DFT results

- BaBeSiSe4 [Ama2]: DFT (r2SCAN) net magnetization 0.00 μB per atom
- K2PbSTe [P2_1/m]: mTASK calculated E_gap 2.05 eV
- La2PtO2 [I4/mmm]: DFT (r2SCAN) convex hull distance ΔE_hull 94 meV/atom, crystal binding energy relative to isolated atoms 6.61 eV atom⁻¹, density 8.36 g/cc, ΔH_f (incl. SOC) -2.729 eV atom⁻¹
- CuAu-ordered Ga2AsP [P-4m2]: DFT (r2SCAN) refractive index for light polarized perpendicular to the c axis 3.210, refractive index for light polarized along the c axis 3.214
- scandium trifluoride [R-3c]: DFT (r2SCAN) Sc RMS displacement per axis at 0 K 0.042 angstrom, F RMS displacement per axis at 0 K 0.072 angstrom
- Sc6Pd5Cu [Immm]: DFT (r2SCAN) shear elastic modulus 39.0 GPa, E 105 GPa, Poisson's ratio ν 0.35, density 6.75 g/cc, bulk modulus under hydrostatic loading 117 GPa, elastic anisotropy (universal index) 0.14
- TaNi6Ga [P4/mmm], neutral Ta vacancy, 32-atom cell: DFT (r2SCAN) mean outward displacement of first-shell atoms from the defect site -0.042 angstrom, maximum host-atom displacement Δr_max 0.068 angstrom
- In2Al3As4Sb [Cm], on the lattice of In2Al3P4Sb: SCAN calculated E_gap 1.35 eV
- WRh2Zn2 [Cmmm]: DFT (r2SCAN) reflectance at a wavelength of 450 nm 65 %, reflectance at a wavelength of 550 nm 63 %, reflectance at a wavelength of 633 nm 64 %, reflectance at a wavelength of 650 nm 64 %
- SmAuAs2 [Cmce]: DFT (r2SCAN) real part of the dielectric function at 633 nm 10, imaginary part of the dielectric function at 633 nm 20
- MgHgTe2 [I-42d]: r2SCAN+rVV10 heat of formation -0.58 eV atom⁻¹
- Mg2Ga4Al [I4/mmm]: DFT (r2SCAN) (remark: metallic, and in good metals electrons carry most of the heat) K/G 1.80, v_l 4.98 km s⁻¹, transverse sound velocity 2.81 km s⁻¹, average sound speed v_avg 3.13 km s⁻¹, Debye temperature T_D 351 K, minimum lattice thermal conductivity κ_min 0.84 W/m-K